Calculated properties

1. Al3InV12 (Pmmm, no. 47): r²SCAN magnetic moment 0.00 μB per formula unit
2. vanadium(IV) oxide(R): LDA total spin moment per formula unit 0.90 μB
3. Co8AgNiPt2 (P2/m, no. 10): HISS (remark: another spin order may be lower) net magnetic moment 17.82 μB per formula unit
4. TiNaCs2Cl6 (Fm-3m, no. 225): LDA total magnetic moment per formula unit 1.0 μB
5. Al3MnTi2 (P63/mmc, no. 194): r²SCAN magnetic moment 0.00 μB per formula unit
6. VMnB2 (Amm2): GGA-PBEsol total magnetic moment 1.33 μB per formula unit
7. HgMn2Sb2 (I4/mmm, no. 139): r²SCAN net magnetic moment 0.00 μB/formula unit
8. Co2CeBaO6 (P4/mmm, no. 123): optB86b-vdW+SOC (remark: doubtful; another spin order may be lower) net magnetic moment 1.71 μB/formula unit
9. Na2CrF4 (P21/c): r²SCAN+U (remark: the magnetic order is undecided) magnetic moment 4.00 μB/formula unit
10. Mn2OF2 (I-42d, no. 122): r²SCAN+U magnetic moment 0.00 μB per formula unit
11. AlCuNiCo (P4mm, no. 99): GGA-PBE (remark: another spin order may be lower) net moment m per formula unit 1.67 Bohr magnetons
12. MnNiTe3 (Cm, no. 8): r²SCAN+rVV10 total spin moment 0.00 μB/formula unit
13. WSrBa2O6 (C2/m, no. 12): PBE0 magnetic moment 0.00 μB per formula unit
14. Mo3Co2Cs2O12 (P212121, no. 19): r²SCAN+U magnetic moment 0.00 μB per formula unit
15. Pb3SrS4 (Pm-3m, no. 221): r²SCAN+rVV10 magnetic moment per formula unit 0.00 μB
16. PtCo2FeN (P4/mmm, no. 123): r²SCAN magnetic moment 6.49 μB/formula unit